crystal, symmetry, case, observed, functional, result
B3P2Sb, P3m1, -, -, HSEsol, calculated minimum direct band gap 1.879 eV
La4O4Se2S, Amm2, at 300 K, -, r²SCAN, median phonon MFP for thermal transport 14 nm; median heat-carrier speed 2.2 km/s; median τ of heat-carrying phonons 7.8 ps
actinium gallium nitride (AcGaN), R-3m, -, -, r2SCAN+rVV10, bulk modulus B 90 GPa
intermetallic TiNi2, Fd-3m, -, -, GGA-PBEsol, mean atomic volume 12.1 Å^3/atom
Ba2OTe, P4/nmm, -, optical gap 3.0 eV (approximate value), WC, calculated band gap Eg 1.70 eV
intermetallic HfPd4Pt3, Immm, -, -, r²SCAN, imaginary part of the dielectric constant due to interband transitions at 0.5 eV 63; imaginary part of the dielectric constant due to interband transitions at 0.75 eV 56; imaginary part of the dielectric constant due to interband transitions at 1 eV 50; imaginary part of the dielectric constant due to interband transitions at 1.25 eV 44; imaginary part of the dielectric constant due to interband transitions at 1.5 eV 38; imaginary part of the dielectric constant due to interband transitions at 2 eV 31
intermetallic LaZn2Al, Cmcm, -, -, r²SCAN, bare Drude plasma energy 3.07 eV; lowest bare plasma energy over all polarisations 2.78 eV; first (lowest) plasmon energy 12.81 eV; plasmonic FOM (−Re ε/Im ε) at 633 nm 0.07; solar energy absorption of an opaque layer 38 %; daylight transmittance of a 10 nm film 15 %
HgS, C2/c, -, -, r2SCAN+rVV10, shear modulus of elasticity 13 GPa; tensile modulus 34 GPa